r2SCAN+rVV10 predicts that monoclinic NpScBr$_6$ (No. 12) has a hole mass (at 3° from [10−1]) of 1.7 m_e, a hole mass (at 4° from [101]) of 7.4 m_e and a hole mass (along b) of 15 m_e.